formula & symmetry & method & V/N [Å3/atom] \\
\hline
rhombohedral Pd₁₂CuAu₆ & R3̄ & r2SCAN meta-GGA & 15.6 \\